formula, space group, system, method, remark, maximum S²σ/τ at 300 K [×10¹⁰ W/(m K² s)], maximum S²σ/τ at 600 K [×10¹⁰ W/(m K² s)], maximum S²σ/τ at 900 K [×10¹⁰ W/(m K² s)]
monoclinic neodymium dihydroxychloride, "P21/m, no. 11", holes, r2SCAN with spin–orbit coupling, -, 12, 30, 41
SrZnOTe, P63mc, electrons, HSE06 with spin–orbit coupling, -, 19, 53, 85
tetragonal barium molybdate(VI), "I41/amd, no. 141", holes, HSE06 with spin–orbit coupling, -, 25, 34, 34
ε-cobalt monosilicide, -, holes, r2SCAN with spin–orbit coupling, "The undoped crystal's own electrons and holes change the coefficient by 10 μV/K or more up to 10²¹ per cm³ at 300 K, up to 10²¹ at 600 K and up to 10²¹ at 900 K, and the second set's often at heavier doping and lower temperature too. Those values, of which some even have their sign reversed, hang on the overlap, and on giving electrons and holes the same relaxation time. HSE06 gives these bands no gap", 11, 10, 0.85
BaSr(SeO3)2, R-3, electrons, HSE06 with spin–orbit coupling, -, 22, 37, 42
orthorhombic VInMg2N4, "Pmn21, no. 31", holes, HSE06 with spin–orbit coupling, -, 14, 30, 40
Sr3Si2B6O16, P-1, electrons, r2SCAN with spin–orbit coupling, -, 3.0, 8.6, 15
cubic WCaSr2O6, -, free carriers (electrons), r2SCAN with spin–orbit coupling, -, 30, 60, 77